formula  symmetry  case  functional  remark  result
erbium niobium oxide ErNbO4  C2/c  at 600 K  r²SCAN  -  median free path (heat carriers) 7.6 nm; median speed (heat carriers) 2.8 km/s; median lifetime (heat carriers) 2.4 ps
tetragonal HfTa<sub>4</sub>Nb<sub>3</sub>  P4/mmm, no. 123  -  r²SCAN  -  quadrupole coupling size (Ta) 387 MHz; highest NQR line (Ta) 81.6 MHz
trigonal CaMg<sub>3</sub>Zn<sub>8</sub>  P3m1, no. 156  -  r²SCAN  metallic, and in good metals electrons carry most of the heat  bulk over shear modulus 1.86; longitudinal sound speed 4.75 km/s; transverse sound speed 2.66 km/s; mean sound speed 2.96 km/s; Debye temperature 343 K; minimum lattice thermal conductivity 0.85 W/(m K)
orthorhombic CaCuO<sub>2</sub>  Cmcm, no. 63  -  r²SCAN+U+rVV10 with independent particles and r²SCAN+U+rVV10's gap  -  electronic permittivity by independent particles 5.35
Na2MnThSe4  P2/m  -  r²SCAN+rVV10  -  energy of formation -1.51 eV per atom
monoclinic SbTe<sub>2</sub>Se<sub>6</sub>  C2/m, no. 12  -  r²SCAN+rVV10  -  states at the Fermi level 0.29 per eV per atom
half-Heusler ScNiSb  -  -  HSE06 + spin-orbit coupling  -  undoped carriers of each sign (300 K) 3.5e+16 per cm³; undoped carriers of each sign (600 K) 3.1e+18 per cm³; undoped carriers of each sign (900 K) 1.8e+19 per cm³
trigonal CaMg<sub>2</sub>As<sub>2</sub>  P-3m1, no. 164  native Mg interstitial, Δμ at the growth limit of lowest defect ΔH<sub>f</sub>  r²SCAN with HSE06 band edges  further charges may be stable  formation energy with Fermi level at valence band top (charge +2) -0.52 eV; formation energy with Fermi level at valence band top (charge +1) 1.28 eV; formation energy with Fermi level at valence band top (charge 0) 3.16 eV